Ta2NiAl [P4mm] was studied in r2SCAN meta-GGA, where its magnitude of e²qQ/h at the Al site equals 2.87 MHz and its highest Al NQR frequency equals 0.861 MHz.
Within r2SCAN meta-GGA, Co2ZnGa [I4/mmm, #139] is found to have a formation energy per atom of -0.07 eV/atom.
Within r2SCAN meta-GGA, ScTiNb [P4/nmm, #129] (remark: The state that began with all its spins parallel has moments of quite other sizes, and lies 28 meV per spin above this order in r2SCAN, which is far less than in the model. So its spins don't follow the model, and none of these values can be relied on) is found to have an average spin moment ms per Ti site including the moments it induces of 1.53 Bohr magnetons.
Within r2SCAN+rVV10, YIn11N12 [Cmc21] is found to have a phonon MFP at 50% of cumulative κL at 300 K from the Boltzmann transport equation with r2SCAN of 132.4 nm and a four-phonon contribution to the total scattering rate of heat-carrying phonons at 300 K (BTE, r2SCAN) of 7.1 %.
YHf2N3 [P-3m1, #164] was studied in rev-vdW-DF2, where its formation energy per atom equals -1.99 eV/atom.
MnFe3O5 [Cmcm, #63] (300 K) was studied in r2SCAN+U, where its cubic force at classical thermal amplitudes (% of harmonic) equals 17, its four-phonon percentage of the total scattering rate of heat-carrying phonons equals 9 and its percentage contribution of tunneling to thermal conductivity equals 12.
ordered Cr2As0.5P0.5 [P4/mmm, #123] (m/n superlattice, m = 1, n = 1) was studied in HSE06 hybrid DFT (remark: not the ground state), where its DOS within ~0.4 eV of EF equals 0.300 states/eV per atom, its degree of spin polarisation around EF equals -41.85 % and its largest local magnetic moment (spin contribution) equals 3.104 Bohr magnetons.
Within r2SCAN meta-GGA, HgZrF6 [Fm-3m] is found to have a r2SCAN Eg w/o SOC of 4.54 eV.
NaNpH2Cl8 [P-1, #2] was studied in r2SCAN+rVV10, where its effective mass of electrons equals 20.00 m_e.
Within r2SCAN meta-GGA, CaO2 [Pna2_1, #33] is found to have a C11 of 165 GPa, a C12 of 66.1 GPa, a C13 of 74.5 GPa, a C22 of 166 GPa, a C23 of 71.7 GPa and a C33 of 155 GPa.
Within r2SCAN meta-GGA, Zr3Pd4As4 [I-42m, #121] is found to have a mean atomic volume of 20.3 Å^3/atom.
Within r2SCAN+rVV10, EuSnP [P4/nmm, #129] is found to have a total DOS at the Fermi energy calculated with SOC of 0.77 per eV per atom.